When Sr6As3N (space group P2_1/c) is calculated with r2SCAN+rVV10 shifted to the HSE06 gap, the calculated optical absorption onset relative to E_g is 0.14 eV, the lowest photon energy with direct absorption coefficient α_dir ≥ 10 μm⁻¹ is 2.29 eV, the α_direct at λ = 589 nm is 4.6 per μm and the η_max of an ideal 0.5 μm thick solar cell (direct transitions only) is 28.7 %.
We ran DFT (r2SCAN) on PdSbO4 (space group I41md) and found that its mean local plus induced spin moment per Pd atom is 0.99 μ_B.